Crystal & Symmetry & Theory & Result \\
\hline
orthorhombic Nb$_{3}$B$_{4}$ & No. 71 & r²SCAN, harmonic & top of the phonon spectrum by r2SCAN 752 cm⁻¹; lowest phonon among the waves that double the cell (negative if imaginary) by r2SCAN 118 cm⁻¹; ratio of the lowest phonon gap's upper edge to its lower (1 if there is no gap) by r2SCAN 1.56; harmonic heat capacity per volume at 298 K by r2SCAN 2.745 MJ/(m³·K) \\
tetragonal Y$_{4}$HfN$_{5}$ & No. 79 & r²SCAN, harmonic & top of the phonon spectrum by r2SCAN 575 cm⁻¹; lowest phonon among the waves that double the cell (negative if imaginary) by r2SCAN 36 cm⁻¹; ratio of the lowest phonon gap's upper edge to its lower by r2SCAN (1 if there is no gap) 1.00 \\
CaRh4Ge2 & P42/mnm & r²SCAN, harmonic & top of the phonon spectrum by r2SCAN 268 cm⁻¹; lowest phonon among the waves that double the cell (negative if imaginary) by r2SCAN 47 cm⁻¹; ratio of the lowest phonon gap's upper edge to its lower (1 if there is no gap) by r2SCAN 1; root-mean-square displacement of Ge along one axis at 0 K by r2SCAN 0.0382 Å; mean frequency of Ge's vibrations by r2SCAN 187 cm⁻¹; mean force constant of Ge by r2SCAN 166 N/m \\